With HSE06, we obtain for an Al(B)-Al(B) pair in h-BN (P63/mmc, #194) (remark: shallow levels aren't counted) a maximum stable defect charge q of 1 e.
Calculations on Ca(Ga) in β-Ga2O3 (C2/m, #12) with HSE06 (remark: shallow levels aren't counted) yield a maximum stable defect charge q of 1 e and a lowest stable charge state of -1 e.
With HSE06, we obtain for a Cl(O)-F(O) pair in corundum (Al2O3) (remark: a lower state of Cl_O–F_O(+3) may be missing; shallow levels aren't counted) a maximum stable defect charge q of 3 e.
With HSE06, we obtain for F on O's site next to interstitial H in HfSiO4 (I41/amd) (remark: shallow levels aren't counted) a maximum stable defect charge q of 2 e.
With HSE06, we obtain for La on Hf's site next to Y on Hf's site in monoclinic HfO2 (P21/c) (remark: the host may rearrange around La_Hf–Y_Hf(+1); a lower state of La_Hf–Y_Hf(+1) may be missing; shallow levels aren't counted) a maximum stable defect charge q of 1 e.
With HSE06, we obtain for a Ga(Ge)-F(i) pair in diamond-cubic Ge (remark: shallow levels aren't counted) a maximum stable defect charge q of 0 e and a lowest stable charge state of -2 e.
With HSE06, we obtain for Vac(N) in wurtzite AlN (remark: shallow levels aren't counted) a maximum stable defect charge q of 3 e and a lowest stable charge state of -2 e.
With HSE06, we obtain for a N(O)-N(O) pair in rutile GeO2 (remark: the host may rearrange around N_O–N_O(+4); shallow levels aren't counted) a maximum stable defect charge q of 4 e.